Cd3SeTe2 in Imm2, (010) surface, 6.7 Å film by bond-order (force field) => surface energy σ 0.59 J/m2
PdNiSi₂(0 0 1) in P2₁/m, 11.7 Å thin film by PBE (remark: doubtful: it includes the strain energy of another functional's geometry) => surface energy σ 1.70 J/m2
Pb₆S₃Se₂Te(1 0 0) in C2/m, 12.8 Å thin film by PBE (remark: doubtful: it includes the strain energy of another functional's geometry) => surface energy σ 0.28 J/m2
Sc₂In₂AlN₅(0 1 0) in Imm2, 9.2 Å thin film by LDA (remark: doubtful: it includes the strain energy of another functional's geometry) => surface energy σ 1.21 J/m2
MgAl2O4 spinel in Fd-3m, (331) surface by r2SCAN (remark: may be polar) => surface energy σ 2.23 J/m2; vs experiment: MgAl2O4 (spinel, Fd-3m): mean surface energy = 1.8 J/m² (surface enthalpy, average over faces, derived indirectly, oxide melt solution calorimetry)
Ca₂TiO₄(0 1 0) in Pnma by r2SCAN => surface energy σ 0.91 J/m2
c-Zr3N4 in I-43d, (211) surface by r²SCAN+rVV10 (remark: may be polar) => surface energy σ 2.42 J/m2
CsRu2As2 in I4/mmm, (001) surface, another cut by r²SCAN+rVV10 => surface energy σ 0.74 J/m2
Sr₂ZrTiO₆(1 0 0) in I4/m, 5.7 Å thin film by PBEsol (remark: doubtful: it includes the strain energy of another functional's geometry) => surface energy σ 1.10 J/m2
K₂BaPo₂(011̄2) in P3̄m1 by r²SCAN+rVV10 => surface energy σ 0.30 J/m2
LiPt₃P(112̄1) in P6̄2m by r2SCAN => surface energy σ 1.18 J/m2
beta-ZrNiH(1 1 1) in Cmcm, spin-unpolarized by r2SCAN => surface energy σ 1.72 J/m2
PtAg₃(1 1 1) in Pm3̄m, 9.3 Å thin film by EAM (force field) => surface energy σ 1.24 J/m2
Cu₄TiS₄(0 0 1) in I4̄2m, 5.3 Å thin film by PET-MAD-S 1.6 (machine-learned potential) => surface energy σ 0.41 J/m2
CdZnS₂(112̄0) in P3m1, 3.9 Å thin film by PBEsol => surface energy σ 0.33 J/m2
YCu₄Al(0 1 0) in Cmmm by r2SCAN => surface energy σ 1.51 J/m2